DFT results

* glassy Si0.89B0.11O0.56N0.92: r2SCAN+rVV10 (remark: a learned potential made the glass) constant-volume specific heat (harmonic approximation, 500 K) 0.982 J g⁻¹ K⁻¹, constant-volume specific heat (harmonic approximation, 600 K) 1.06 J g⁻¹ K⁻¹
* Ca6Au5 (space group Immm, orthorhombic): r2SCAN shear modulus μ 18.2 GPa, elastic modulus 48.2 GPa, negative ratio of transverse to axial strain 0.33, mass density 7.25 g/cm³, hydrostatic bulk modulus 46.6 GPa, universal anisotropic index 0.10
* Ca5MgTe6 (space group C2/m, monoclinic): r2SCAN+rVV10 shear modulus μ 27.5 GPa, elastic modulus 68.0 GPa, negative ratio of transverse to axial strain 0.24, mass density 4.42 g/cm³, hydrostatic bulk modulus 42.9 GPa, universal anisotropic index 0.38
* CePa9O20 (space group P-1): r2SCAN distance between the nearest protactinium and oxygen atoms 2.32 angstrom, distance between the nearest cerium and oxygen atoms 2.45 angstrom